{"compound": "SiGe (110) (F-43m)/HgCdTe2 (100) (P-4m2) [zincblende (110)] junction", "method": "r2SCAN+rVV10 with HSE06 band edges", "valence-band offset (SiGe minus HgCdTe2) [eV]": 0.77, "conduction-band offset (SiGe minus HgCdTe2) [eV]": 1.35}
{"compound": "InN (10-10) (P63mc)/InVO4 (011) (Cmcm) junction", "method": "r2SCAN+rVV10 with HSE06 band edges", "valence-band offset (InN minus InVO4) [eV]": 3.07, "conduction-band offset (InN minus InVO4) [eV]": -0.90}
{"compound": "I-42d AgGaS2(103) on I-42d CuInS2(103), fit 2", "method": "r2SCAN+rVV10", "remark": "not checked against measurements", "valence-band offset (AgGaS2 minus CuInS2) [eV]": -0.67, "conduction-band offset (AgGaS2 minus CuInS2) [eV]": 0.55}
{"compound": "K2Se3 (110) (Cmc21)/PbSe (111) (Fm-3m) junction", "method": "r2SCAN+rVV10 with HSE06 band edges", "valence-band offset (K2Se3 minus PbSe) [eV]": -0.90}
{"compound": "BN (100) (F-43m)/CsCuO (100) (Cmcm) junction", "method": "r2SCAN+rVV10 with HSE06 band edges", "valence-band offset (BN minus CsCuO) [eV]": 0.33, "conduction-band offset (BN minus CsCuO) [eV]": 3.93}
{"compound": "Sc2O3 (110) (Ia-3)/ScAlN2 (110) (Pmc21) [wurtzite (10-10)] junction", "method": "r2SCAN+rVV10 with HSE06 band edges", "valence-band offset (Sc2O3 minus ScAlN2) [eV]": -1.54, "conduction-band offset (Sc2O3 minus ScAlN2) [eV]": -0.07}
{"compound": "AlGaN2 (100) (Pmc21) [wurtzite (11-20)]/CdCN2 (01-12) (R-3m) junction", "method": "r2SCAN+rVV10 with HSE06 band edges", "valence-band offset (AlGaN2 minus CdCN2) [eV]": -0.31, "conduction-band offset (AlGaN2 minus CdCN2) [eV]": 0.49}
{"compound": "SnS2 (0001) (P-3m1)/Hf2N2S (0001) (P-3m1) junction", "method": "r2SCAN+rVV10 with HSE06 band edges", "valence-band offset (SnS2 minus Hf2N2S) [eV]": -1.82, "conduction-band offset (SnS2 minus Hf2N2S) [eV]": -1.28}
{"compound": "La2O3 (01-11) (P-3m1)/AlGaN2 (100) (Pmc21) [wurtzite (11-20)] junction", "method": "r2SCAN+rVV10 with HSE06 band edges", "valence-band offset (La2O3 minus AlGaN2) [eV]": -1.06, "conduction-band offset (La2O3 minus AlGaN2) [eV]": -0.17}
{"compound": "GaS (0001) (P63/mmc)/In6WO12 (0001) (R-3) junction", "method": "r2SCAN+rVV10 with HSE06 band edges", "valence-band offset (GaS minus In6WO12) [eV]": 1.45, "conduction-band offset (GaS minus In6WO12) [eV]": 0.00682}
{"compound": "Immm K2PtS2(001) on P-1 CaGe2O5(10-1)", "method": "r2SCAN+rVV10 with HSE06 band edges", "valence-band offset (K2PtS2 minus CaGe2O5) [eV]": 2.52, "conduction-band offset (K2PtS2 minus CaGe2O5) [eV]": 0.25}
{"compound": "Fm-3m Mg2Si(111) on P63/mmc WSe2(0001)", "method": "r2SCAN+rVV10 with HSE06 band edges", "valence-band offset (Mg2Si minus WSe2) [eV]": 1.04, "conduction-band offset (Mg2Si minus WSe2) [eV]": 0.17}
{"compound": "Ca2SnO4 (010) (Pbam)/ScAl3N4 (010) (Cm) [wurtzite (11-20)] junction, lattice match 2", "method": "r2SCAN+rVV10 with HSE06 band edges", "valence-band offset (Ca2SnO4 minus ScAl3N4) [eV]": -1.73, "conduction-band offset (Ca2SnO4 minus ScAl3N4) [eV]": -2.30}
{"compound": "TlSe (110) (I4/mcm)/AlInAs2 (100) (P-4m2) [zincblende (110)] junction", "method": "r2SCAN+rVV10 with HSE06 band edges", "valence-band offset (TlSe minus AlInAs2) [eV]": -0.200, "conduction-band offset (TlSe minus AlInAs2) [eV]": -1.08}
{"compound": "SrMg2Bi2 (0001) (P-3m1)/SnO2 (101) (P42/mnm) junction, lattice match 3", "method": "r2SCAN+rVV10 with HSE06 band edges", "valence-band offset (SrMg2Bi2 minus SnO2) [eV]": 3.26, "conduction-band offset (SrMg2Bi2 minus SnO2) [eV]": 0.970}
{"compound": "YScO3 (001) (Pnma)/Co3O4 (110) (Fd-3m) junction", "method": "r2SCAN+rVV10 with HSE06 band edges", "valence-band offset (YScO3 minus Co3O4) [eV]": -1.00, "conduction-band offset (YScO3 minus Co3O4) [eV]": 2.11}